At the r2SCAN+rVV10 level, monoclinic Ba₆AsS₂Cl₃ (C2/m) shows a nearest-neighbour bond length d(Ba–S) of 3.13 Å, a nearest-neighbour bond length d(Ba–As) of 3.17 Å and a nearest-neighbour bond length d(Ba–Cl) of 3.24 Å. At the DFT (r2SCAN) level, orthorhombic La₃Ru₂In₂ (Pnma) shows a nearest-neighbour bond length d(La–Ru) of 2.38 Å, a nearest-neighbour bond length d(Ru–In) of 2.80 Å and a nearest-neighbour bond length d(La–In) of 3.32 Å. At the DFT (r2SCAN) level, trigonal Sc₂Rh₃Sn (P3̄m1) shows a nearest-neighbour bond length d(Sc–Rh) of 2.73 Å and a nearest-neighbour bond length d(Rh–Sn) of 2.77 Å. At the DFT (r2SCAN) level, orthorhombic WPt₆Cu₅ (Cmmm) shows a nearest-neighbour bond length d(W–Pt) of 2.64 Å and a nearest-neighbour bond length d(Pt–Cu) of 2.65 Å. At the DFT (r2SCAN) level, tetragonal LaGaAl₃ (I4mm) shows a nearest-neighbour bond length d(Ga–Al) of 2.54 Å and a nearest-neighbour bond length d(La–Ga) of 3.30 Å. According to DFT (r2SCAN), cubic Mn₂RuAs (F4̄3m) has a nearest-neighbour bond length d(Mn–As) of 2.62 Å, a Mn–Mn nearest-neighbor distance of 2.62 Å and a nearest-neighbour bond length d(Mn–Ru) of 2.62 Å. According to DFT (r2SCAN), orthorhombic La₂ScIn₂ (Immm) has a nearest-neighbour bond length d(Sc–In) of 2.98 Å and a nearest-neighbour bond length d(La–In) of 3.44 Å. At the r2SCAN+rVV10 level, HfTaSe4 (C2/m) shows a nearest-neighbour bond length d(Ta–Se) of 2.60 Å and a nearest-neighbour bond length d(Hf–Se) of 2.65 Å. At the DFT (r2SCAN) level, hexagonal Ba₂NiCuP₂ (P6̄m2) shows a nearest-neighbour bond length d(Cu–P) of 2.35 Å, a nearest-neighbour bond length d(Ni–P) of 2.35 Å and a nearest-neighbour bond length d(Ba–Ni) of 3.30 Å. At the DFT (r2SCAN) level, monoclinic Na₄InNp₃N₈ (C2/m) shows a nearest-neighbour bond length d(Np–N) of 2.00 Å, a nearest-neighbour bond length d(In–N) of 2.20 Å and a nearest-neighbour bond length d(Na–N) of 2.48 Å. At the DFT (r2SCAN) level, tetragonal NiPdIn₄ (I4/mcm) shows a nearest-neighbour bond length d(Ni–In) of 2.71 Å and a nearest-neighbour bond length d(Pd–In) of 2.81 Å. At the DFT (r2SCAN) level, Lu2Sc2Si2C (I4/mmm) shows a nearest-neighbour bond length d(Sc–C) of 2.17 Å, a nearest-neighbour bond length d(Lu–C) of 2.42 Å and a nearest-neighbour bond length d(Lu–Si) of 2.90 Å. At the r2SCAN+rVV10 level, monoclinic Ba₈RhIr₂ (C2/m) shows a nearest-neighbour bond length d(Ba–Ir) of 2.76 Å and a nearest-neighbour bond length d(Ba–Rh) of 2.91 Å. According to DFT (r2SCAN), tetragonal BaFeRuAs₂ (I4̄m2) has a nearest-neighbour bond length d(Fe–As) of 2.43 Å, a nearest-neighbour bond length d(Ru–As) of 2.43 Å and a nearest-neighbour bond length d(Ba–As) of 3.43 Å. According to r2SCAN+U, tetragonal Sr₄CuRu₃O₁₂ (I4/mmm) has a nearest-neighbour bond length d(Ru–O) of 1.90 Å, a nearest-neighbour bond length d(Cu–O) of 1.94 Å and a nearest-neighbour bond length d(Sr–O) of 2.77 Å. According to DFT (r2SCAN), orthorhombic PuZr₂F₁₁ (Ibam) has a nearest-neighbour bond length d(Zr–F) of 2.04 Å and a nearest-neighbour bond length d(Pu–F) of 2.38 Å. At the r2SCAN+U level, monoclinic CsCrP₂O₇ (P2₁/c) shows a nearest-neighbour bond length d(P–O) of 1.50 Å, a nearest-neighbour bond length d(Cr–O) of 1.96 Å and a nearest-neighbour bond length d(Cs–O) of 2.94 Å. According to DFT (r2SCAN), SrFePuN3 (P21/m) has a nearest-neighbour bond length d(Fe–N) of 1.89 Å, a nearest-neighbour bond length d(Pu–N) of 2.24 Å and a nearest-neighbour bond length d(Sr–N) of 2.66 Å. At the DFT (r2SCAN) level, orthorhombic ZrCuGa (Imm2) shows a nearest-neighbour bond length d(Cu–Ga) of 2.42 Å, a nearest-neighbour bond length d(Zr–Cu) of 2.85 Å and a nearest-neighbour bond length d(Zr–Ga) of 2.88 Å. At the DFT (r2SCAN) level, tetragonal MoPd₉Cu₂ (P4/mmm) shows a nearest-neighbour bond length d(Pd–Cu) of 2.69 Å, a nearest-neighbour bond length d(Mo–Pd) of 2.72 Å and a Pd–Pd nearest-neighbor distance of 2.72 Å. According to DFT (r2SCAN), monoclinic Sr₃Pt₃In (C2/m) has a Pt–Pt nearest-neighbor distance of 2.69 Å, a nearest-neighbour bond length d(Pt–In) of 2.72 Å and a nearest-neighbour bond length d(Sr–Pt) of 3.11 Å. At the DFT (r2SCAN) level, MnPdTe (F-43m) shows a nearest-neighbour bond length d(Mn–Pd) of 2.74 Å and a nearest-neighbour bond length d(Pd–Te) of 2.74 Å. At the DFT (r2SCAN) level, tetragonal Dy₅Ni₂Sb (I4/mcm) shows a Ni–Ni nearest-neighbor distance of 2.82 Å, a nearest-neighbour bond length d(Dy–Ni) of 2.83 Å and a nearest-neighbour bond length d(Dy–Sb) of 3.25 Å. At the DFT (r2SCAN) level, ScNbSnC (P-3m1) shows a nearest-neighbour bond length d(Nb–C) of 2.22 Å, a nearest-neighbour bond length d(Sc–C) of 2.26 Å and a nearest-neighbour bond length d(Nb–Sn) of 3.00 Å. At the DFT (r2SCAN) level, La5AuGa2 (I4/mcm) shows a Ga–Ga nearest-neighbor distance of 2.55 Å, a nearest-neighbour bond length d(La–Ga) of 3.17 Å and a nearest-neighbour bond length d(La–Au) of 3.30 Å. At the DFT (r2SCAN) level, cubic HfNbMoIr (F4̄3m) shows a nearest-neighbour bond length d(Hf–Ir) of 2.80 Å, a nearest-neighbour bond length d(Hf–Mo) of 2.80 Å and a nearest-neighbour bond length d(Nb–Mo) of 2.80 Å. At the DFT (r2SCAN) level, tetragonal Pt₂AgSn (P4/mmm) shows a nearest-neighbour bond length d(Pt–Ag) of 2.86 Å and a nearest-neighbour bond length d(Pt–Sn) of 2.86 Å. At the r2SCAN+rVV10 level, K3Ac2PuS6 (C2/m) shows a nearest-neighbour bond length d(Pu–S) of 2.84 Å, a nearest-neighbour bond length d(Ac–S) of 2.99 Å and a nearest-neighbour bond length d(K–S) of 3.20 Å. According to r2SCAN+rVV10, C13H10CuN2O4 (P21) has a nearest-neighbour bond length d(H–C) of 1.08 Å, a nearest-neighbour bond length d(C–O) of 1.25 Å, a nearest-neighbour bond length d(N–C) of 1.33 Å, a C–C nearest-neighbor distance of 1.38 Å and a nearest-neighbour bond length d(Cu–O) of 1.96 Å. At the r2SCAN+rVV10 level, orthorhombic K₂CoS₂ (Ibam) shows a nearest-neighbour bond length d(Co–S) of 2.31 Å and a nearest-neighbour bond length d(K–S) of 3.16 Å. According to r2SCAN+rVV10, orthorhombic RbCuPaS₃ (Cmcm) has a nearest-neighbour bond length d(Cu–S) of 2.31 Å, a nearest-neighbour bond length d(Pa–S) of 2.73 Å and a nearest-neighbour bond length d(Rb–S) of 3.31 Å. According to r2SCAN+rVV10, monoclinic K₂TaBr₆ (P2₁/c) has a nearest-neighbour bond length d(Ta–Br) of 2.55 Å and a nearest-neighbour bond length d(K–Br) of 3.29 Å.